First-principles data

CuSnAsSe₃ (P2₁/m) by r²SCAN -> mass density 5.72 g/cm3
wurtzite-derived Zn₂PN₃ by HSEsol -> static k value 9.8
BeS(111)B/BAs(111)A, lattice match 2 by r2SCAN+rVV10 with HSE06 band edges (remark: not checked against measurements) -> VBO (BeS − BAs) -2.97 eV, CBO (BeS − BAs) -0.65 eV
Ta(110)/Sr₂Ta₂O₇(010) interface by r2SCAN+rVV10 (remark: this method failed a lab check: work of separation) -> ideal work of separation 1.55 J/m²